{"formula": "TiRh₃", "sg": "Pm3̄m, No. 221", "xc": "r2SCAN0", "unit cell volume [Å³]": 54.36, "number of formula units Z": 1}
{"formula": "Ba₂TiZrO₆", "sg": "P4/mmm, No. 123", "xc": "rigid-ion Morse (force field)", "unit cell volume [Å³]": 138.5, "number of atoms in the cell": 10}
{"formula": "RbAu₄Pb", "sg": "F4̄3m, No. 216", "xc": "DFT (r2SCAN)", "unit cell volume [Å³]": 543.1, "number of formula units Z": 4}
{"formula": "Ba6RuPtPd8Au8", "sg": "P2", "xc": "hybrid DFT (HSE06)", "unit cell volume [Å³]": 517.1, "number of atoms in the cell": 24, "volume per atom [Å³]": 21.55}